Task: estimate the LDA result for W3MoSe3Te5 in Pm.
Answer: unit cell volume (12 atoms) 276.0 Å³

Q: What does r2SCAN give for FeAsP in P2/m?
A: The unit-cell volume is 82.70 Å³ and the number of formula units Z is 2.

Q: What does optB88-vdW give for scheelite-type WCaO4?
A: The volume of the conventional unit cell (Z = 4) is 317.9 Å³.

Task: estimate the PBEsol result for Fe3PtPdNi7 in Pmm2.
Answer: cell volume V (12 atoms) 137.6 Å³

Task: estimate the r2SCAN result for Au2PtIr in P-6m2.
Answer: volume of the conventional unit cell (4 atoms) 64.53 Å³

Q: What does r2SCAN give for La2Mn3CuGe4 in P-4m2?
A: The cell volume is 193.5 Å³, the number of atoms in the cell is 10 and the volume per atom is 19.35 Å³.

Task: estimate the HSE06 result for Sr2BiI in R-3m.
Answer: cell volume V (hexagonal axes, Z = 3) 498.0 Å³

Q: What does LDA give for NbAl2 in P6/mmm?
A: The cell volume (3 atoms) is 47.08 Å³.

Q: What does r2SCAN give for BiInAg4 in P-6m2?
A: The cell volume (6 atoms) is 126.4 Å³.

Task: estimate the B3LYP result for filled skutterudite Fe4CeP12 in Im-3.
Answer: unit cell volume 488.2 Å³ and number of atoms in the cell 34

Task: estimate the HSE06 result for Cd3MgSe3Te in P3m1.
Answer: cell volume V 238.9 Å³ and number of atoms in the cell 8

Task: estimate the PET-OMat-S (machine-learned potential) result for Al2PtRh in P4/mmm.
Answer: cell volume 56.47 Å³ and number of formula units Z 1

Q: What does LDA give for B2 GaNi?
A: The volume of the conventional unit cell is 22.92 Å³, the number of formula units Z is 1 and the volume per atom is 11.46 Å³.

Q: What does r²SCANh+SOC give for MgBaSe2O6 in R-3?
A: The unit-cell volume (hexagonal axes, 30 atoms) is 444.4 Å³.

Q: What does r2SCAN give for Pd2LaSb2 in P4/nmm?
A: The cell volume (Z = 2) is 229.7 Å³.

Q: What does r2SCAN give for Al2AgTi in P3m1?
A: The unit cell volume (Z = 1) is 65.70 Å³.